Computed values

Compound; Theory; Remark; Result
amorphous Si72Y28 oxynitride with 60% N; r²SCAN+rVV10; a learned potential made the glass; "constant-volume specific heat (harmonic approximation, 500 K) 0.738 kJ/(kg K); constant-volume specific heat (harmonic approximation, 600 K) 0.782 kJ/(kg K)"
an amorphous solid of 5.0% Li2O, 95.0% GeO2 by moles; r²SCAN+rVV10; "a learned potential made the glass; the cells have voids"; "constant-volume specific heat (harmonic approximation, 100 K) 0.228 kJ/(kg K); constant-volume specific heat (harmonic approximation, 150 K) 0.330 kJ/(kg K); constant-volume specific heat (harmonic approximation, 200 K) 0.409 kJ/(kg K); constant-volume specific heat (harmonic approximation, 250 K) 0.472 kJ/(kg K); constant-volume specific heat (harmonic approximation, 300 K) 0.522 kJ/(kg K); constant-volume specific heat (harmonic approximation, 400 K) 0.592 kJ/(kg K)"
amorphous Ge17S50Sb33; r²SCAN+rVV10; a learned potential made the glass; "constant-volume specific heat (harmonic approximation, 100 K) 0.224 kJ/(kg K); constant-volume specific heat (harmonic approximation, 150 K) 0.278 kJ/(kg K); constant-volume specific heat (harmonic approximation, 200 K) 0.308 kJ/(kg K); constant-volume specific heat (harmonic approximation, 250 K) 0.325 kJ/(kg K); constant-volume specific heat (harmonic approximation, 300 K) 0.336 kJ/(kg K); constant-volume specific heat (harmonic approximation, 400 K) 0.347 kJ/(kg K)"
amorphous Hf0.7Sr0.19Zr0.11O1.81; r²SCAN+rVV10; a learned potential made the glass; "constant-volume specific heat (harmonic approximation, 100 K) 0.135 kJ/(kg K); constant-volume specific heat (harmonic approximation, 150 K) 0.196 kJ/(kg K); constant-volume specific heat (harmonic approximation, 200 K) 0.242 kJ/(kg K); constant-volume specific heat (harmonic approximation, 250 K) 0.277 kJ/(kg K); constant-volume specific heat (harmonic approximation, 300 K) 0.301 kJ/(kg K); constant-volume specific heat (harmonic approximation, 400 K) 0.333 kJ/(kg K)"
amorphous Co68Nb16Si16; DFT-r2SCAN; a learned potential made the glass; "constant-volume specific heat (harmonic approximation, 500 K) 0.405 kJ/(kg K); constant-volume specific heat (harmonic approximation, 600 K) 0.409 kJ/(kg K)"
amorphous Ba0.38B0.31Si0.31O1.465; r²SCAN+rVV10; a learned potential made the glass; "constant-volume specific heat (harmonic approximation, 500 K) 0.569 kJ/(kg K); constant-volume specific heat (harmonic approximation, 600 K) 0.600 kJ/(kg K)"
amorphous Ga30Ge10Se16Te44; r²SCAN+rVV10; a learned potential made the glass; "constant-volume specific heat (harmonic approximation, 100 K) 0.191 kJ/(kg K); constant-volume specific heat (harmonic approximation, 150 K) 0.222 kJ/(kg K); constant-volume specific heat (harmonic approximation, 200 K) 0.236 kJ/(kg K); constant-volume specific heat (harmonic approximation, 250 K) 0.243 kJ/(kg K); constant-volume specific heat (harmonic approximation, 300 K) 0.247 kJ/(kg K); constant-volume specific heat (harmonic approximation, 400 K) 0.251 kJ/(kg K)"
amorphous Al63Mg21Zr16 oxide; r²SCAN+rVV10; a learned potential made the glass; "constant-volume specific heat (harmonic approximation, 100 K) 0.213 kJ/(kg K); constant-volume specific heat (harmonic approximation, 150 K) 0.370 kJ/(kg K); constant-volume specific heat (harmonic approximation, 200 K) 0.505 kJ/(kg K); constant-volume specific heat (harmonic approximation, 250 K) 0.614 kJ/(kg K); constant-volume specific heat (harmonic approximation, 300 K) 0.697 kJ/(kg K); constant-volume specific heat (harmonic approximation, 400 K) 0.809 kJ/(kg K)"
amorphous B30Co25Fe45; DFT-r2SCAN; a learned potential made the glass; "constant-volume specific heat (harmonic approximation, 500 K) 0.535 kJ/(kg K); constant-volume specific heat (harmonic approximation, 600 K) 0.547 kJ/(kg K)"
amorphous Ti59Mo27Pd14; DFT-r2SCAN; a learned potential made the glass; "constant-volume specific heat (harmonic approximation, 500 K) 0.353 kJ/(kg K); constant-volume specific heat (harmonic approximation, 600 K) 0.355 kJ/(kg K)"
amorphous Si0.82Al0.18OxNy (N/(N+O) = 0.67); r²SCAN+rVV10; a learned potential made the glass; "constant-volume specific heat (harmonic approximation, 500 K) 0.966 kJ/(kg K); constant-volume specific heat (harmonic approximation, 600 K) 1.03 kJ/(kg K)"
amorphous Hf0.85Al0.15OxNy (N/(N+O) = 0.22); r²SCAN+rVV10; a learned potential made the glass; "constant-volume specific heat (harmonic approximation, 100 K) 0.116 kJ/(kg K); constant-volume specific heat (harmonic approximation, 150 K) 0.171 kJ/(kg K); constant-volume specific heat (harmonic approximation, 200 K) 0.217 kJ/(kg K); constant-volume specific heat (harmonic approximation, 250 K) 0.251 kJ/(kg K); constant-volume specific heat (harmonic approximation, 300 K) 0.277 kJ/(kg K); constant-volume specific heat (harmonic approximation, 400 K) 0.311 kJ/(kg K)"
amorphous Al0.38Zr0.24Ta0.21Nb0.17O2; r²SCAN+rVV10; a learned potential made the glass; "constant-volume specific heat (harmonic approximation, 100 K) 0.163 kJ/(kg K); constant-volume specific heat (harmonic approximation, 150 K) 0.261 kJ/(kg K); constant-volume specific heat (harmonic approximation, 200 K) 0.341 kJ/(kg K); constant-volume specific heat (harmonic approximation, 250 K) 0.403 kJ/(kg K); constant-volume specific heat (harmonic approximation, 300 K) 0.450 kJ/(kg K); constant-volume specific heat (harmonic approximation, 400 K) 0.513 kJ/(kg K)"
amorphous Ge48Se40Si12; r²SCAN+rVV10; a learned potential made the glass; "constant-volume specific heat (harmonic approximation, 500 K) 0.347 kJ/(kg K); constant-volume specific heat (harmonic approximation, 600 K) 0.350 kJ/(kg K)"
amorphous B50Si29Zn14P7 oxide; r²SCAN+rVV10; a learned potential made the glass; "constant-volume specific heat (harmonic approximation, 100 K) 0.292 kJ/(kg K); constant-volume specific heat (harmonic approximation, 150 K) 0.427 kJ/(kg K); constant-volume specific heat (harmonic approximation, 200 K) 0.544 kJ/(kg K); constant-volume specific heat (harmonic approximation, 250 K) 0.645 kJ/(kg K); constant-volume specific heat (harmonic approximation, 300 K) 0.732 kJ/(kg K); constant-volume specific heat (harmonic approximation, 400 K) 0.871 kJ/(kg K)"
amorphous Zr0.67Hf0.25Si0.08O2; r²SCAN+rVV10; a learned potential made the glass; "constant-volume specific heat (harmonic approximation, 500 K) 0.473 kJ/(kg K); constant-volume specific heat (harmonic approximation, 600 K) 0.490 kJ/(kg K)"
amorphous In0.75Zn0.13Ge0.12O1.495; r²SCAN+rVV10; a learned potential made the glass; "constant-volume specific heat (harmonic approximation, 100 K) 0.176 kJ/(kg K); constant-volume specific heat (harmonic approximation, 150 K) 0.253 kJ/(kg K); constant-volume specific heat (harmonic approximation, 200 K) 0.311 kJ/(kg K); constant-volume specific heat (harmonic approximation, 250 K) 0.354 kJ/(kg K); constant-volume specific heat (harmonic approximation, 300 K) 0.384 kJ/(kg K); constant-volume specific heat (harmonic approximation, 400 K) 0.422 kJ/(kg K)"
amorphous Se26Si23Te51; r²SCAN+rVV10; a learned potential made the glass; "constant-volume specific heat (harmonic approximation, 500 K) 0.263 kJ/(kg K); constant-volume specific heat (harmonic approximation, 600 K) 0.265 kJ/(kg K)"
amorphous Sn51Zn29Zr11In9 oxide; r²SCAN+rVV10; a learned potential made the glass; "constant-volume specific heat (harmonic approximation, 500 K) 0.473 kJ/(kg K); constant-volume specific heat (harmonic approximation, 600 K) 0.488 kJ/(kg K)"
amorphous Fe78Nb9P13; DFT-r2SCAN; "a learned potential made the glass; some cells are partly ordered"; "constant-volume specific heat (harmonic approximation, 500 K) 0.431 kJ/(kg K); constant-volume specific heat (harmonic approximation, 600 K) 0.435 kJ/(kg K)"
amorphous Si87P13 oxide; r²SCAN+rVV10; "a learned potential made the glass; the cells have voids"; "constant-volume specific heat (harmonic approximation, 500 K) 0.966 kJ/(kg K); constant-volume specific heat (harmonic approximation, 600 K) 1.03 kJ/(kg K)"